Computed values

Q: What does r2SCAN-L give for RhAg3Pd2 (space group P4/mmm) (remark: another spin order may be lower)?
A: The M_tot per f.u. is 0.84 μ_B.